We ran PBEsol+DMFT on the Mn$_{Co}$ defect in TiTaRuCo (#47) (sublattice concentration 1/8) and found that its highest long-lived on-site d-electron moment in the paramagnetic (PM) phase is 1.050 Bohr magnetons and its max. d-shell μ$_{inst}$ is 1.840 Bohr magnetons. When a 2D sheet of TiMnSe$_4$ (#12) (1-layer) is calculated with PBEsol+DMFT, the highest long-lived on-site d-electron moment in the paramagnetic (PM) phase is 3.097 Bohr magnetons and the max. d-shell μ$_{inst}$ is 3.340 Bohr magnetons. We ran PBEsol+DMFT on Al$_2$TiN$_3$ (#65) and found that its highest long-lived on-site d-electron moment in the paramagnetic (PM) phase is 0.131 Bohr magnetons, its max. d-shell μ$_{inst}$ is 1.430 Bohr magnetons and its quasiparticle mass enhancement factor m*/m$_b$ is 1.250. When Hf$_2$TiW$_3$C$_2$ (#156) is calculated with PBEsol+DMFT, the highest long-lived on-site d-electron moment in the paramagnetic (PM) phase is 0.125 Bohr magnetons, the max. d-shell μ$_{inst}$ is 1.562 Bohr magnetons and the quasiparticle mass enhancement factor m*/m$_b$ is 1.027. We ran PBEsol+DMFT on AgCuNiSn (Ama2) and found that its highest long-lived on-site d-electron moment in the paramagnetic (PM) phase is 0.065 Bohr magnetons and its max. d-shell μ$_{inst}$ is 0.935 Bohr magnetons. When BaMoPO6 (No. 149) is calculated with PBEsol+DMFT, the highest long-lived on-site d-electron moment in the paramagnetic (PM) phase is 0.906 Bohr magnetons and the max. d-shell μ$_{inst}$ is 1.653 Bohr magnetons. When a (110)-oriented Hf$_2$MoRu surface (#123) (4.6 Å thick film) is calculated with PBEsol+DMFT, the highest long-lived on-site d-electron moment in the paramagnetic (PM) phase is 0.200 Bohr magnetons, the max. d-shell μ$_{inst}$ is 1.789 Bohr magnetons and the quasiparticle mass enhancement factor m*/m$_b$ is 1.080. We ran PBEsol+DMFT on the H$_{i}^{0}$ defect in Sc$_2$MnPt$_9$ (#123) (supercell size: 24 atoms) and found that its highest long-lived on-site d-electron moment in the paramagnetic (PM) phase is 3.969 Bohr magnetons and its max. d-shell μ$_{inst}$ is 4.064 Bohr magnetons. We ran PBEsol+DMFT on NbSnS$_3$Se (#6) and found that its highest long-lived on-site d-electron moment in the paramagnetic (PM) phase is 0.222 Bohr magnetons, its max. d-shell μ$_{inst}$ is 1.676 Bohr magnetons and its quasiparticle mass enhancement factor m*/m$_b$ is 1.120. When the (001) surface of YRuO4 (P21/c) (3.6 Å film) is calculated with PBEsol+DMFT, the highest long-lived on-site d-electron moment in the paramagnetic (PM) phase is 0.811 Bohr magnetons and the max. d-shell μ$_{inst}$ is 1.616 Bohr magnetons. We ran PBEsol+DMFT on NbAuAl (I4mm) and found that its highest long-lived on-site d-electron moment in the paramagnetic (PM) phase is 0.118 Bohr magnetons, its max. d-shell μ$_{inst}$ is 1.743 Bohr magnetons and its quasiparticle mass enhancement factor m*/m$_b$ is 1.101. We ran PBEsol+DMFT on Ni$_6$ZnGe (#187) and found that its highest long-lived on-site d-electron moment in the paramagnetic (PM) phase is 0.163 Bohr magnetons, its max. d-shell μ$_{inst}$ is 0.997 Bohr magnetons and its quasiparticle mass enhancement factor m*/m$_b$ is 1.748. When RbTlRuF$_6$ (#216) is calculated with PBEsol+DMFT, the highest long-lived on-site d-electron moment in the paramagnetic (PM) phase is 1.847 Bohr magnetons and the max. d-shell μ$_{inst}$ is 2.080 Bohr magnetons. We ran PBEsol+DMFT on LaMoO$_4$ (#88) and found that its highest long-lived on-site d-electron moment in the paramagnetic (PM) phase is 0.840 Bohr magnetons and its max. d-shell μ$_{inst}$ is 1.636 Bohr magnetons. We ran PBEsol+DMFT on CoPt$_2$Ni$_9$ (#164) ((0001) plane strained biaxially by -1%) and found that its highest long-lived on-site d-electron moment in the paramagnetic (PM) phase is 1.605 Bohr magnetons and its max. d-shell μ$_{inst}$ is 1.879 Bohr magnetons. We ran PBEsol+DMFT on NiGaSn2O6 (R3) and found that its highest long-lived on-site d-electron moment in the paramagnetic (PM) phase is 1.925 Bohr magnetons and its max. d-shell μ$_{inst}$ is 1.951 Bohr magnetons. We ran PBEsol+DMFT on Ta$_3$Os$_2$RuFe$_3$Zn$_3$ (#44) and found that its highest long-lived on-site d-electron moment in the paramagnetic (PM) phase is 0.669 Bohr magnetons, its max. d-shell μ$_{inst}$ is 1.838 Bohr magnetons and its quasiparticle mass enhancement factor m*/m$_b$ is 1.512. We ran PBEsol+DMFT on Co$_5$PtAl$_6$ (#65) and found that its highest long-lived on-site d-electron moment in the paramagnetic (PM) phase is 0.319 Bohr magnetons, its max. d-shell μ$_{inst}$ is 1.353 Bohr magnetons and its quasiparticle mass enhancement factor m*/m$_b$ is 1.591. We ran PBEsol+DMFT on Pb$_2$CoTeO$_6$ (#148) (under uniaxial strain of +2.4% in the [0001] direction) and found that its highest long-lived on-site d-electron moment in the paramagnetic (PM) phase is 2.858 Bohr magnetons and its max. d-shell μ$_{inst}$ is 2.885 Bohr magnetons. We ran PBEsol+DMFT on CdCoF5 (Immm) and found that its highest long-lived on-site d-electron moment in the paramagnetic (PM) phase is 3.804 Bohr magnetons and its max. d-shell μ$_{inst}$ is 3.827 Bohr magnetons. We ran PBEsol+DMFT on VSn$_2$SSe$_5$ (#156) and found that its highest long-lived on-site d-electron moment in the paramagnetic (PM) phase is 1.251 Bohr magnetons, its max. d-shell μ$_{inst}$ is 2.079 Bohr magnetons and its quasiparticle mass enhancement factor m*/m$_b$ is 2.000. We ran PBEsol+DMFT on Au$_2$NiIn (#139) and found that its highest long-lived on-site d-electron moment in the paramagnetic (PM) phase is 0.166 Bohr magnetons, its max. d-shell μ$_{inst}$ is 0.967 Bohr magnetons and its quasiparticle mass enhancement factor m*/m$_b$ is 1.476. When Sc3CoAg2 (P4/mmm) is calculated with PBEsol+DMFT, the highest long-lived on-site d-electron moment in the paramagnetic (PM) phase is 0.348 Bohr magnetons, the max. d-shell μ$_{inst}$ is 1.461 Bohr magnetons and the quasiparticle mass enhancement factor m*/m$_b$ is 1.217. We ran PBEsol+DMFT on FePdSb (P4/nmm) and found that its highest long-lived on-site d-electron moment in the paramagnetic (PM) phase is 2.336 Bohr magnetons and its max. d-shell μ$_{inst}$ is 2.619 Bohr magnetons.